AlScBi2O6 (R3)
functional: PET-OMAD-S (machine-learned potential)
volume per atom: 12.2 Å³ per atom

ReLi5N4 (Pmmn), temp. 300 K
functional: r²SCAN
phonon frequency at which cumulative κ_lat reaches 50% of the total: 63 cm⁻¹
phonon frequency at which cumulative κ_lat reaches 90% of the total: 122 cm⁻¹

BiNi2ZrSc4 (I4/mcm)
functional: r²SCAN
net spin magnetisation including spin-orbit coupling: 0.20 μB per formula unit

GaMn2 (I4/mmm)
functional: PBEsol
mass per unit volume: 8.76 g/cm³
E_hull (compound itself excluded from the hull): -14 meV atom⁻¹
electronic DOS g(E_F): 0.96 per eV per atom

VAgTeO6 (P-31c)
functional: r²SCAN
tellurium 5p occupation number per atom: 1.2
band center ε_5p − E_VBM of occupied Te states: -6.75 eV
oxygen 2p occupation number per atom: 4.9
band center ε_2p − E_VBM of occupied O states: -3.94 eV

CsSrBi (P4/nmm)
functional: WC
remark: doubtful
harmonic mean of the directional hole effective masses: 0.967 mₑ

Ga6AgCa (P4/mmm)
functional: r²SCAN
bandwidth of hyperbolic dispersion: 0.00 eV
⟨ε_2^inter⟩ (800–2500 nm): 36

Ni3As2 (Ibam)
functional: r²SCAN
absorption cross section per unit volume of a small sphere in water from 400 to 700 nm: 15 μm²/μm³
absorption cross section per unit volume of a small sphere in water from 700 to 1350 nm: 4.0 μm²/μm³